r²SCAN+rVV10 predicts that single-layer MoS2 on a Re (0001) electrode has an unrelaxed W_sep of 1.683 J/m2, a vertical separation d_z at the interface of 2.366 Å, a WF of the contact of 5.058 eV and a vacuum-level shift ΔE_vac upon sheet adsorption of -0.337 eV. r²SCAN+rVV10 gives monolayer phosphorene on RhTe2 an unrelaxed W_sep of 0.335 J/m2, a vertical separation d_z at the interface of 3.41 Å, a WF of the contact of 5.16 eV and a vacuum-level shift ΔE_vac upon sheet adsorption of -0.103 eV.